Within r2SCAN, CsHSi₂O₅ [Pnma] is found to have an effective mass of electrons along the crystallographic c axis of 0.45 mₑ, a m_e* along a of 0.53 mₑ and an electron effective mass m_e* along the b direction of 0.53 mₑ. Within r2SCAN, LaMoO4Cl [P21/c] is found to have an effective mass of electrons along the crystallographic c axis of 1.8 mₑ and an electron effective mass m_e* along the b direction of 3.8 mₑ. Within r2SCAN+rVV10, Na₆MoBr₁₂ [R3̄] is found to have an electron mass m* in the basal (ab) plane of 11 mₑ and an effective mass of electrons along the crystallographic c axis of 10 mₑ. Within r2SCAN, Ba2LaRuO6 [R-3] is found to have an electron mass m* in the basal (ab) plane of 1.1 mₑ and an effective mass of electrons along the crystallographic c axis of 1.1 mₑ.